r²SCAN+rVV10 with HSE06 band edges run on MgCdTe2 in Pmc21, Mg vacancy, in the growth that favours it most (remark: further charges may be stable) finished: defect formation enthalpy with the Fermi energy at midgap = 1.30 eV